First-principles data

Compound  Space group  Theory  Result
Ca3 In4 Mg7  C2/m, No. 12  r²SCAN  average net Bader charge per Ca atom 1.34 e; average net Bader charge per Mg atom 1.08 e; average net Bader charge per In atom -2.91 e
SrPd4Bi12  Im-3  r²SCAN+rVV10  average net Bader charge per Sr atom 1.39 e; average net Bader charge per Pd atom -0.55 e; average net Bader charge per Bi atom 0.07 e
Al1 Au2 In1 Pd2 Ti2  P-4m2, No. 115  r²SCAN  average net Bader charge per Ti atom 1.50 e; average net Bader charge per Pd atom -1.13 e; average net Bader charge per Au atom -1.44 e; average net Bader charge per In atom 0.41 e; average net Bader charge per Al atom 1.73 e
Na3 O5 Tc1  P3121, No. 152  r²SCAN  average net Bader charge per Na atom 0.89 e; average net Bader charge per Tc atom 2.64 e; average net Bader charge per O atom -1.06 e
Br4 Li2 Mn1  Cmmm, No. 65  r²SCAN+U  average net Bader charge per Li atom 0.92 e; average net Bader charge per Mn atom 1.35 e; average net Bader charge per Br atom -0.80 e
La2 Nb3 O8 S2  Pnnm, No. 58  r²SCAN  average net Bader charge per La atom 2.19 e; average net Bader charge per Nb atom 2.61 e; average net Bader charge per O atom -1.24 e; average net Bader charge per S atom -1.13 e
Ce2 N5 P1 Sr1  I4/mcm, No. 140  r²SCAN  average net Bader charge per Sr atom 1.53 e; average net Bader charge per Ce atom 2.07 e; average net Bader charge per P atom 3.45 e; average net Bader charge per N atom -1.82 e
Bi2 Po3 Sb2 Se3  R3m, No. 160  r²SCAN+rVV10  average net Bader charge per Bi atom 0.93 e; average net Bader charge per Sb atom 0.57 e; average net Bader charge per Po atom -0.22 e; average net Bader charge per Se atom -0.78 e